Computed values

compound; space group; case; theory; energy of formation [eV/atom]; experiment
Sr3P2; I-42d; -; r²SCAN+rVV10; -1.3; Sr3P2 (phase not stated): formation enthalpy = -160.03 kcal/mol, or -1.3879 eV/atom (298 K)
CdOI2; P-1; spin-paired calculation; r²SCAN+rVV10; -0.6; -